{"compound": "SrCa3SiGe", "space_group": "Pmc21", "method": "r²SCAN", "energy relative to the Pm order [meV/atom]": 0.475}